Computed values

r2SCAN predicts that Er1 F1 S1 (P4/nmm) has a phonon free energy at 50 K of 41 meV/atom, a phonon free energy at 100 K of 39 meV/atom, a phonon free energy at 200 K of 25 meV/atom, a phonon free energy at 298 K of 1 meV/atom, a phonon free energy at 600 K of -113 meV/atom and a phonon free energy at 1000 K of -322 meV/atom.

r2SCAN gives Ba3 O9 Ru2 Zn1 (P$\bar{3}$m1) a phonon free energy at 50 K of 55 meV/atom, a phonon free energy at 100 K of 53 meV/atom, a phonon free energy at 200 K of 42 meV/atom, a phonon free energy at 298 K of 22 meV/atom, a phonon free energy at 600 K of -77 meV/atom and a phonon free energy at 1000 K of -265 meV/atom.

r²SCAN+rVV10 gives Ge2TeSe (R3m) a phonon free energy at 50 K of 21 meV/atom, a phonon free energy at 100 K of 14 meV/atom, a phonon free energy at 200 K of -13 meV/atom, a phonon free energy at 298 K of -51 meV/atom, a phonon free energy at 600 K of -213 meV/atom and a phonon free energy at 1000 K of -488 meV/atom.

r²SCAN+rVV10 gives Sb1 Sc1 Se3 (R3m) a phonon free energy at 50 K of 25 meV/atom, a phonon free energy at 100 K of 20 meV/atom, a phonon free energy at 200 K of -3 meV/atom, a phonon free energy at 298 K of -38 meV/atom, a phonon free energy at 600 K of -187 meV/atom and a phonon free energy at 1000 K of -445 meV/atom.